DFT results

Within derived from G0W0 from r2SCAN (with r2SCAN's spin-orbit coupling added), Li4CdN2 (R3m) is found to have a calculated G0W0+SOC band-gap mismatch relative to a target of 2.3 eV of 0.33 eV.